r2SCANh gives cubic Hf3N4 (I-43d) a magnetic moment per formula unit of 0.00 μB.
r²SCAN predicts that PuNpAs3Te (P21/m) (remark: the magnetic order is undecided) has a magnetic moment per formula unit of 4.89 μB.
r2SCAN+rVV10 predicts that PbTiSnO6 (P42nm) has a magnetic moment per formula unit of 0.00 μB.
r²SCAN gives Pd12Ba2Ge7 (P-6) a magnetic moment per formula unit of 0.00 μB.
PBE0 gives CaOHF (P213) a magnetic moment per formula unit of 0.00 μB.
r²SCAN predicts that BaRuZnSb2 (P4/nmm) has a magnetic moment per formula unit of 0.00 μB.
r2SCAN+rVV10 gives Sn2Te2Se (Pnma) a magnetic moment per formula unit of 0.00 μB.
r2SCAN+U gives NbCu7La8O24 (Pm-3m) a magnetic moment per formula unit of 1.25 μB.
r²SCAN predicts that Al3Ag2La (P6/mmm) has a magnetic moment per formula unit of 0.00 μB.
r²SCAN predicts that double perovskite NiMnY2O6 has a magnetic moment per formula unit of 5.0 μB.
r2SCAN+rVV10 predicts that Ba2O (Ibam) (remark: the magnetic order is undecided) has a magnetic moment per formula unit of 0.22 μB.
PBEsol predicts that Pt2CoMn (Pmmm) has a magnetic moment per formula unit of 0.00 μB.
r²SCAN predicts that K3Na(TeO3)2 (P-3) has a magnetic moment per formula unit of 0.00 μB.
PBEsol predicts that Au5AgPd3Mn2 (Cm) (remark: another spin order may be lower) has a magnetic moment per formula unit of 8.50 μB.
r²SCAN gives HfNbS (Pnma) a magnetic moment per formula unit of 0.00 μB.
r²SCAN gives TaScC2 (R-3m) a magnetic moment per formula unit of 0.00 μB.
r²SCAN gives KFeHfTe4 (Cm) a magnetic moment per formula unit of 0.00 μB.
r²SCAN predicts that Fe4ZrO8 (C2) has a magnetic moment per formula unit of 0.00 μB.
r2SCAN+rVV10 gives BiSbCl4 (P21) a magnetic moment per formula unit of 0.00 μB.
r²SCAN predicts that NbSi (Cmcm) has a magnetic moment per formula unit of 0.00 μB.
PBE+U gives Fe2Na6O5 (P42/mnm) a magnetic moment per formula unit of 0.00 μB.
r2SCAN+rVV10 predicts that DyBO3 (Ama2) (remark: 4f moments left out) has a magnetic moment per formula unit of 0.00 μB.
r²SCAN gives Ti3PO2 (P-3m1) a magnetic moment per formula unit of 0.00 μB.
r2SCAN+rVV10 gives Sc2GeSe (I41/amd) a magnetic moment per formula unit of 0.00 μB.
r²SCAN gives GaCdSbTe (R3m) a magnetic moment per formula unit of 0.00 μB.
PBEsol predicts that IrCo3 (P-6m2) has a magnetic moment per formula unit of 5.29 μB.
r²SCAN predicts that V4Al5 (Fmmm) has a magnetic moment per formula unit of 0.00 μB.
r²SCAN gives FeLiF4 (P21/c) a magnetic moment per formula unit of 0.00 μB.
vdW-DF2 predicts that Zn7Mn (R-3m) has a magnetic moment per formula unit of 0.00 μB.
r²SCAN gives Al3Co4Mn (Pmmm) a magnetic moment per formula unit of 4.66 μB.
PBEsol gives ZnMn2S3 (Immm) (remark: not the ground state) a magnetic moment per formula unit of 8.54 μB.
r2SCAN+U predicts that UInHgBr6 (P-31c) has a magnetic moment per formula unit of 0.00 μB.